LDA (VWN) predicts that monoclinic BaSrNBr (P2/m) (remark: doubtful: it includes the strain energy of another functional's geometry) has an energy of mixing from Sr2NBr and Ba2NBr in the R-3m structure of 31.52 meV/atom.